formula & space group & theory & result \\
\hline
triclinic MnSnO(PO$_4$) & No. 2 & r²SCAN+U & mean Mn Bader volume 9.8 Å³; mean Sn Bader volume 15.0 Å³; mean P Bader volume 2.8 Å³; mean O Bader volume 13.2 Å³ \\
monoclinic La$_{10}$Ge$_3$Se$_7$ & No. 12 & r²SCAN+rVV10 & mean La Bader volume 23.6 Å³; mean Ge Bader volume 36.4 Å³; mean Se Bader volume 33.5 Å³ \\
tetragonal Ca$_2$Sc$_2$Bi$_2$S & No. 139 & r²SCAN+rVV10 & mean Ca Bader volume 16.3 Å³; mean Sc Bader volume 12.8 Å³; mean Bi Bader volume 53.8 Å³; mean S Bader volume 25.0 Å³ \\
rhombohedral CeHBr$_2$ & No. 160 & r²SCAN+rVV10 & mean Ce Bader volume 19.3 Å³; mean H Bader volume 8.1 Å³; mean Br Bader volume 35.4 Å³ \\
manganotapiolite (MnTa$_2$O$_6$) & - & r²SCAN+U & mean Mn Bader volume 9.7 Å³; mean Ta Bader volume 9.0 Å³; mean O Bader volume 13.1 Å³ \\
tetragonal SrMg$_2$Ga & No. 129 & r²SCAN & mean Sr Bader volume 22.0 Å³; mean Mg Bader volume 19.9 Å³; mean Ga Bader volume 47.2 Å³ \\
orthorhombic TiPt$_3$Cu$_2$ & No. 65 & r²SCAN & mean Ti Bader volume 8.7 Å³; mean Pt Bader volume 17.9 Å³; mean Cu Bader volume 10.6 Å³ \\
orthorhombic Ir$_5$In$_3$ & No. 65 & r²SCAN & mean Ir Bader volume 17.9 Å³; mean In Bader volume 13.1 Å³ \\
monoclinic CrPd$_2$Pt$_8$ & No. 12 & r²SCAN & mean Cr Bader volume 9.2 Å³; mean Pd Bader volume 14.0 Å³; mean Pt Bader volume 16.0 Å³ \\
tetragonal CsRbTl$_2$Cl$_8$ & No. 82 & r²SCAN+rVV10 & mean Cs Bader volume 36.4 Å³; mean Rb Bader volume 27.8 Å³; mean Tl Bader volume 20.8 Å³; mean Cl Bader volume 34.5 Å³ \\
trigonal CaTaNbO$_6$ & No. 163 & r²SCAN & mean Ca Bader volume 12.4 Å³; mean Ta Bader volume 9.0 Å³; mean Nb Bader volume 8.9 Å³; mean O Bader volume 14.9 Å³ \\
tetragonal CaPt$_5$As & No. 123 & r²SCAN & mean Ca Bader volume 10.4 Å³; mean Pt Bader volume 18.9 Å³; mean As Bader volume 12.5 Å³ \\
monoclinic FeF$_2$·2H$_2$O & No. 12 & r²SCAN+U+rVV10 & mean Fe Bader volume 9.6 Å³; mean O Bader volume 16.2 Å³; mean H Bader volume 1.6 Å³; mean F Bader volume 14.1 Å³ \\
rhombohedral Sc$_3$Ni$_8$Pd & No. 160 & r²SCAN & mean Sc Bader volume 10.3 Å³; mean Ni Bader volume 13.5 Å³; mean Pd Bader volume 17.8 Å³ \\
FrOH·H2O & Cmc21 & r²SCAN & mean Fr Bader volume 39.8 Å³; mean O Bader volume 18.7 Å³; mean H Bader volume 2.0 Å³ \\
Zr3NiIr2ZnGa2 & Amm2 & r²SCAN & mean Zr Bader volume 13.3 Å³; mean Ni Bader volume 15.5 Å³; mean Ir Bader volume 23.7 Å³; mean Zn Bader volume 14.9 Å³; mean Ga Bader volume 15.7 Å³ \\
Zr3AuZn8 & R3m & r²SCAN & mean Zr Bader volume 16.1 Å³; mean Au Bader volume 23.2 Å³; mean Zn Bader volume 15.2 Å³ \\
monoclinic HgCd$_2$Te$_3$ & No. 9 & r²SCAN+rVV10 & mean Hg Bader volume 29.8 Å³; mean Cd Bader volume 24.7 Å³; mean Te Bader volume 42.9 Å³ \\
monoclinic CuFeV$_2$O$_7$ & No. 5 & r²SCAN+U & mean Cu Bader volume 11.8 Å³; mean Fe Bader volume 7.6 Å³; mean V Bader volume 7.3 Å³; mean O Bader volume 14.0 Å³ \\
tetragonal Ba$_4$Fe$_3$MoO$_{12}$ & No. 123 & r²SCAN+U & mean Ba Bader volume 20.5 Å³; mean Fe Bader volume 7.6 Å³; mean Mo Bader volume 8.2 Å³; mean O Bader volume 12.2 Å³ \\
tetragonal Li$_2$RuO$_4$ & No. 91 & r²SCAN & mean Li Bader volume 3.1 Å³; mean Ru Bader volume 9.4 Å³; mean O Bader volume 14.3 Å³ \\
orthorhombic CeAsSe & No. 62 & r²SCAN & mean Ce Bader volume 20.3 Å³; mean As Bader volume 25.0 Å³; mean Se Bader volume 29.7 Å³ \\
tetragonal Zr$_2$NbGa & No. 123 & r²SCAN & mean Zr Bader volume 16.8 Å³; mean Nb Bader volume 21.8 Å³; mean Ga Bader volume 22.4 Å³ \\
orthorhombic CaRhGe$_2$ & No. 63 & r²SCAN & mean Ca Bader volume 14.1 Å³; mean Rh Bader volume 21.8 Å³; mean Ge Bader volume 21.6 Å³ \\